With DFT-LDA, we obtain for In4PAsSb2 in P-4m2 an elastic constant C44 of 31.56 GPa, a VRH Poisson's ratio of 0.304, a Vickers hardness H_V from an empirical formula of 3.689 GPa, a polycrystalline longitudinal sound velocity of 3.928 km/s, a shear sound speed (polycrystalline) of 2.086 km/s and a Debye temperature from elastic constants of 223.6 K.
With HSE06 hybrid DFT, we obtain for Nb on Sn's site next to a vacancy of Sn in rutile SnO2 in P42/mnm (remark: Nb_Sn–v_Sn(+1) can rearrange into a lower defect; the host may rearrange around Nb_Sn–v_Sn(+1); Nb_Sn–v_Sn can rearrange into a lower defect; another spin is within 0.1 eV) a spin magnetic moment in the +1 charge state of 0 Bohr magnetons.
With r²SCAN+rVV10 with HSE06 band edges, we obtain for F on Te's site in BaPdTe in I41md an unpaired-spin count for q = +1 of 0.00 and an unpaired-spin count for q = 0 of 1.
With r²SCAN+rVV10, we obtain for NiCoMnSe3 in P2_1/m a magnetic moment per atom of 0.00 μ_B/atom.